Computed values

Sr<sub>5</sub>CaS<sub>6</sub> (C2/m) / r2SCAN+rVV10 and r2SCAN / Fröhlich coupling constant α for holes: 2.31 / binding energy of the hole polaron: 88 meV / polaron effective mass m<sub>p</sub>* (holes): 1.5 mₑ / average longitudinal optical (LO) phonon energy: 37 meV
CuPS<sub>4</sub> (C2/c) / r2SCAN+rVV10 and r2SCAN / Fröhlich coupling constant α for holes: 0.774 / binding energy of the hole polaron: 32 meV / average longitudinal optical (LO) phonon energy: 40 meV
Cs2LiVO4 (Cmc21) / r2SCAN / Fröhlich coupling constant α for holes: 13.9 / average longitudinal optical (LO) phonon energy: 32 meV